First-principles data

Within r2SCAN+U, BaMnTaO5 (space group C2/m) (remark: the magnetic order is undecided) is found to have a net magnetic moment μ of 0.25 μ_B/atom.
Co2MoSi (space group P4/mmm) was studied in r²SCAN, where its net magnetic moment μ equals 0.28 μ_B/atom.
Within r²SCAN, MgHfO3 (magnesium hafnate) (space group R3c) is found to have a net magnetic moment μ of 0.00 μ_B/atom.
Mn3O5 (space group C2/c) was studied in r2SCAN+U (remark: the magnetic order is undecided), where its net magnetic moment μ equals 1.38 μ_B/atom.
BaCe2PdS5 (space group I4/mcm) was studied in r²SCAN, where its net magnetic moment μ equals 0.00 μ_B/atom.
MgNbFeIr (space group F-43m) was studied in r²SCAN, where its net magnetic moment μ equals 0.00 μ_B/atom.
CoAuCu3In (space group P3m1) (at the lattice parameters of PdAuCu3In) was studied in PBEsol, where its net magnetic moment μ equals 0.24 μ_B/atom.
Within LDA, NbFeIrNi (space group Pmmm) (parallel spins) is found to have a net magnetic moment μ of 0.38 μ_B/atom.
Be3ZnPo4 (space group Pmn2_1) was studied in HSE06+D3, where its net magnetic moment μ equals 0.00 μ_B/atom.
W3O5NH (space group P31m) was studied in r2SCAN+U, where its net magnetic moment μ equals 0.00 μ_B/atom.
Co(PF6)2 (space group P-1) was studied in r2SCAN+U+rVV10, where its net magnetic moment μ equals 0.00 μ_B/atom.
TaVNi14 (space group P4/mmm) was studied in r²SCAN, where its net magnetic moment μ equals 0.29 μ_B/atom.